DFT results

monoclinic Sr$_{2}$CaV$_{2}$O$_{8}$ [Cm, monoclinic]; DFT-PBEsol; calculated bandgap 3.52 eV
rhombohedral antimony tritelluride; r2SCAN+rVV10; calculated bandgap 0.29 eV; vs measured: band gap = 0.3 eV (rhombohedral)